DFT results

[DFT (PBEsol)] CaAg2SnS4 (I-42m): energy of formation = -0.7 eV/atom
[r2SCAN meta-GGA] VRuRh4 (Cmmm): reflectance (450 nm) = 76 %, reflectance (550 nm) = 76 %, reflectance (633 nm) = 77 %, reflectance (650 nm) = 77 %
[MACE-MPA-0 (machine-learned potential)] Ag5Pt2 (I4/mmm): bulk modulus = 109 GPa
[HSE06@PBE] 4H-ZnS (P63mc): calculated band gap = 3.4 eV; vs experiment: band gap 3.85 eV (4H)
[r2SCAN meta-GGA] Cd5MgS6 (R3), substitutional Cu on the Cd site (site 3 of 3), 1 in 20: net spin moment of the cell = 1 μB, largest spin moment on one atom = 0.455 μB
[r2SCAN with HSE06 band edges] half-Heusler BiHoPd, substitutional Te on the Bi site (remark: 4f levels left out): transition level above valence band (+1/0) = 0.14 eV, transition level below conduction band (+1/0) = 0.00 eV
[r2SCAN+U] gamma-Ni2O4Si, at 600 K: frequency below which heat is carried (50%) = 96 cm-1, frequency below which heat is carried (90%) = 225 cm-1
[HSE06+SOC] F2O6P2Zr (P-3m1), hole transport: Seebeck coefficient at 600 K (doping 1e+18 per cm³) = 713 μV/K, Seebeck coefficient at 600 K (doping 1e+19 per cm³) = 514 μV/K, Seebeck coefficient at 600 K (doping 1e+20 per cm³) = 317 μV/K, Seebeck coefficient at 600 K (doping 1e+21 per cm³) = 124 μV/K